Calculated properties

* Ba2HfO4 (I4/mmm): derived from HSE06, and from the study of self-trapping (r2SCAN, with the carrier's self-interaction removed), with any spin-orbit correction theoretical Eg (incl. any SOC shift) − STH level depth 3.43 eV
* stannite Cu2HgGeS4 (I-42m): r2SCAN+SOC VB split-off energy 0.066 eV, spin splitting of the valence band 3 meV, α (VB spin splitting) 0.16 eV Å, energy separation of the spin-split conduction bands 0.00 meV, conduction band spin splitting parameter αc 0.09 eV Å
* C14H13IN2O5 (Cc): r2SCAN+rVV10 electric field gradient (EFG) Vzz at iodine nuclei 129 ×10²¹ V/m², EFG asymmetry (I) 0.08, absolute value of the nuclear quadrupole coupling constant of iodine 2146 MHz, highest NQR transition frequency for I 643 MHz
* Y2Au4InAl3 (P-4m2): r²SCAN bulk elastic modulus 107 GPa
* Ni3(PO4)(P2O7) (P21/c): r2SCAN+U density of states effective mass for electrons 5.9 m₀, CB effective density of states at room temperature 3.6e+20 per cm³, splitting between the lowest CB and the next like-spin CB 0.01 eV, hole eff. mass 13 m₀, valence-band density-of-states effective mass 9.6 m₀, valence band effective density of states Nv at room temperature 7.4e+20 per cm³
* TiNb3SSe7 (P3m1): HSE06+D3(BJ) theoretical band-gap energy 0.00 eV
* Pt2VS6 (P-1): HSE06 theoretical bandgap in the monolayer limit 1.11 eV
* Sr2NpZrO6 (C2/m): r2SCAN+U electric field gradient (EFG) Vzz at strontium nuclei -5.86 ×10²¹ V/m², EFG asymmetry (Sr) 0.57, absolute value of the nuclear quadrupole coupling constant of strontium 43.2 MHz, highest NQR transition frequency for Sr 7.01 MHz, electric field gradient (EFG) Vzz at zirconium nuclei -2.36 ×10²¹ V/m², EFG asymmetry (Zr) 0.01
* HgMgSe2 (Pmc21), +3.6% biaxial strain in the (001) plane, other dimensions held: r²SCAN energy relative to the unstrained structure 23.36 meV atom⁻¹, direction-averaged in-plane stress σip (positive for tension) 3.459 GPa
* monoclinic hafnium(IV) oxide, silicon-on-hafnium substitution next to a lanthanum-on-hafnium substitution: r²SCAN metastable (1−/2−) level relative to the valence band maximum 4.57 eV
* CsTeSe3 (P21/c), sulfur-on-selenium substitution, site 4e at 0.12 0.6 0.47, in the growth that favours it most: r2SCAN+rVV10 with HSE06 band edges (remark: further charges may be stable) formation energy E_f of the defect with charge +2 for a Fermi level at the top of the valence band 1.00 eV, formation energy E_f of the defect with charge 0 for a Fermi level at the top of the valence band 0.05 eV, formation energy E_f of the defect with charge -2 for a Fermi level at the top of the valence band 1.84 eV
* YCu8Zn3 (P3m1): r²SCAN ωp 4.26 eV, RMS Fermi velocity 5.02 ×10⁵ m/s, ρλ 15.9 ×10⁻¹⁶ Ω m², smallest intraband plasma frequency 3.41 eV, largest principal plasma frequency 4.62 eV, resistivity scaling figure of merit ρλ for the best axis 14.0 ×10⁻¹⁶ Ω m²
* ZrCrSi (Pnma): r²SCAN formation energy -0.63 eV per atom
* Y2MgHfO6 (P21/c), (010) surface, ending in half a plane of O over half a plane of O and YO, from the bulk band edges: r²SCAN surface IP 7.35 eV
* Pt2Zn4InSi (P-6m2): PET-OMAD-S (machine-learned potential) mean atomic volume 16.1 Å3/atom
* CaTiTeO6 (P312), antisite calcium on the titanium sublattice: r2SCAN with HSE06 band edges (remark: further charges may be stable) 0–0 transition energy for electron capture starting from charge state -1 2.05 eV, relaxation energy for electron capture in charge state -1 1.31 eV, mean phonon energy Eph for capture of an electron by the -1 charge state 58 meV, lower bound to the Huang-Rhys S factor for electron capture at a centre in charge state -1 22.4, classical activation energy for non-radiative electron capture by a centre of charge -1 0.11 eV, vertical emission energy for radiative electron capture by the -1 state 0.74 eV